First-principles data

Sr2NiPt3Sb4 (P-4m2) was studied in DFT-r2SCAN, where its total DOS at the Fermi energy calculated with SOC equals 0.55 per eV per atom.